First-principles data

| Crystal | Space group | Case | Functional | Remark | Result |
|---|---|---|---|---|---|
| Mg2AuBi | P4/mmm | - | DFT (r2SCAN) | - | volume-normalized absorption cross section of a small nanosphere in water (400–700 nm) 16 μm²/μm³; volume-normalized absorption cross section of a small nanosphere in water (700–1350 nm) 1.9 μm²/μm³ |
| Pt3Pb2Se2 | Cmcm | - | DFT (r2SCAN) | - | DOS(EF) 0.20 per eV per atom |
| CrB-type ZrNi | - | (111) surface, nonmagnetic calculation | DFT (r2SCAN) | - | specific surface energy 1.82 J/m² |
| Cd2SnSiAs4 | I-4 | - | AMSET without the carriers' screening of phonons (r2SCAN's bands fitted to HSE06's, with spin-orbit coupling) | - | μh (AMSET, 600 K) 70 cm² V⁻¹ s⁻¹; AMSET power factor S²σ at optimal hole doping at 600 K 34.2 μW/(cm K²); S (AMSET, p = 10¹⁹ cm⁻³, T = 600 K) 390 μV/K; p-type zT_max at 600 K for an assumed κ_lat 1.04; AMSET hole mobility along the second-best axis at 600 K 66 cm² V⁻¹ s⁻¹; polar optical phonon scattering rate of holes in the pure crystal at 600 K 43.2 per ps |
| Sr2NiRuZn6 | R-3m | - | DFT (r2SCAN) | - | elastic constant C11 102 GPa; elastic constant C12 43.2 GPa; elastic constant C13 57.3 GPa; elastic constant C33 87.1 GPa; elastic constant C44 45.5 GPa; elastic constant C14 -24.7 GPa |
| Ag2AlBS4 | I-4 | - | strained cells' levels (r2SCAN, without spin-orbit coupling) | - | deformation potential E_def of the valence band 1.6 eV |
| LiBa2Si3 | Fddd | mobile electrons | HSE06+SOC | - | (S²σ/τ)_max at room temperature 13 ×10¹⁰ W/(m K² s); (S²σ/τ)_max at T = 600 K 23 ×10¹⁰ W/(m K² s); (S²σ/τ)_max at T = 900 K 31 ×10¹⁰ W/(m K² s) |
| LaAlO3 | I4/mcm | electrons | HSE06+SOC | - | S (600 K, doping 1e+18 cm⁻³) -489 μV/K; S (600 K, doping 1e+19 cm⁻³) -294 μV/K; S (600 K, doping 1e+20 cm⁻³) -122 μV/K |
| FeNi3 | C2/m | - | DFT (r2SCAN) | - | (ρλ)_max (worst transport axis) 9.54 ×10⁻¹⁶ Ω m²; charge-current spin polarization Pj 55 % |
| Mg2WRh3 | P4/mmm | - | DFT (r2SCAN) | - | volume per atom 14.6 A^3/atom |
| Ba2Ag3Ga5 | Ibam | - | DFT (r2SCAN) | - | intraband plasma frequency 3.21 eV; r.m.s. Fermi speed 4.76 ×10⁵ m/s; electrical resistivity times electron MFP 24.4 ×10⁻¹⁶ Ω m²; lowest Drude plasma frequency 2.61 eV; Drude plasma energy (maximum over directions) 3.84 eV; ρ × λ (best axis) 17.6 ×10⁻¹⁶ Ω m² |
| TiNb5Co4Ni2 | Imm2 | - | TM | doubtful: it includes the strain energy of another functional's geometry | E_form -0.15 eV atom⁻¹ |